Computed values

Compound	Symmetry	Theory	Result
C20H12As4S4	C2/c	r²SCAN+D3(BJ)-ATM	volume of the unit cell (160 atoms) 2204 Å³
Al2C	P-3m1	BEEF-vdW	volume of the unit cell 37.01 Å³; number of formula units Z 1
Ta3Cr2Mn	Cmmm	PET-OMat-S (machine-learned potential)	volume of the unit cell 176.2 Å³; number of formula units Z 2; volume per atom 14.68 Å³
Ba3Ga2N4	Pnna	r2SCAN meta-GGA	volume of the unit cell (Z = 4) 656.6 Å³
rock-salt ThC	Fm-3m	MACE-MPA-0 (machine-learned potential)	volume of the unit cell 152.5 Å³; number of atoms in the cell 8
Zn2WO5	C2	r2SCAN meta-GGA	volume of the unit cell 1806 Å³; number of formula units Z 20
Mg6SiCTe2	Fm-3m	revTPSS	volume of the unit cell 852.5 Å³; number of formula units Z 4; volume per atom 21.31 Å³
GeIO6Rb	P312	r²SCAN+rVV10	volume of the unit cell (Z = 1) 138.6 Å³; volume per atom 15.40 Å³